First-principles data

DFT (r2SCAN) gives a (110)-oriented surface of chalcocyanite (CuSO4) (O-terminated, with 2 O beneath, from the bulk band edges) a surface ionization energy of 7.85 eV.
DFT (r2SCAN) predicts that orthorhombic BiAlGeO5 [Pbam] has a Ge 4s orbital occupancy per atom of 0.6, a germanium 4s band centre (filled states only, valence band top at zero) of -8.61 eV, a Ge 4p orbital occupancy per atom of 1.0, a germanium 4p band centre (filled states only, valence band top at zero) of -5.47 eV, an O 2p orbital occupancy per atom of 5.1 and an oxygen 2p band centre (filled states only, valence band top at zero) of -3.60 eV.
r2SCAN+U gives orthorhombic Sr2Co2O5 [Ima2] a volume dependence of the magnetic moment, ∂ln m/∂ln V of 0.06 and an incompressibility K of 109 GPa.
DFT (r2SCAN) gives trigonal La2Ni4AlSi [P-3m1] a bulk modulus B of 100 GPa.
r2SCAN+rVV10 gives a film of ScS(100) (Fm-3m) on CaMnO3(010) (Pnma) (remark: this method failed a lab check: work of separation) a work of separation of 5.00 J m⁻².
r2SCAN+rVV10 predicts that a film of Ti5Si4(100) (P4_12_12) on CuNbO3(110) (C2/m) (remark: this method failed a lab check: work of separation) has a work of separation of 2.80 J m⁻².
vdW-DF2 gives tetragonal V7Ge [I4/mmm] a density of electronic states g(E) within roughly 0.2 eV on either side of the Fermi level of 1.454 states/eV per atom.
DFT (r2SCAN) predicts that cubic Ta6NbAl [Pm-3] has a bulk modulus B of 192 GPa.